Calculated properties

Within HSE, In3Al3Sb2As4 [P3m1, No. 156] is found to have a lowest Γ-point phonon frequency excluding acoustic modes (imaginary reported as negative) of 31.39 cm⁻¹.
Within r²SCAN, Y4InAl [P-6m2] (on the lattice of Sc4InAl) is found to have a lowest Γ-point phonon frequency excluding acoustic modes (imaginary reported as negative) of 73.75 cm⁻¹.
Within GGA-PBEsol, Zn2HgAsI3 [Pm] (+2.4% biaxial strain in the (010) plane, other dimensions held) is found to have a lowest Γ-point phonon frequency excluding acoustic modes (imaginary reported as negative) of 23.95 cm⁻¹.
K2TiTaO6 [Fm-3m] was studied in GGA-PBEsol, where its lowest Γ-point phonon frequency excluding acoustic modes (imaginary reported as negative) equals 84.54 cm⁻¹, its electron-phonon coupling strength λ equals 0.180 and its 300 K electron mean free path equals 5.016 nm.
V2Mo [P-3m1] was studied in PET-MAD-S 1.6 (machine-learned potential), where its lowest Γ-point phonon frequency excluding acoustic modes (imaginary reported as negative) equals 193.7 cm⁻¹.
Within r²SCAN, KTlTeSe4 [Cm] is found to have a lowest Γ-point phonon frequency excluding acoustic modes (imaginary reported as negative) of 32.05 cm⁻¹.
Within GGA-PBEsol, MnFe5P [P4/mmm, No. 123] (remark: doubtful) is found to have a lowest Γ-point phonon frequency excluding acoustic modes (imaginary reported as negative) of 165.6 cm⁻¹.
ordered Mg0.6Hg0.4O [I4/mmm, No. 139] was studied in PET-OMAD-S (machine-learned potential), where its lowest Γ-point phonon frequency excluding acoustic modes (imaginary reported as negative) equals 24.86 cm⁻¹.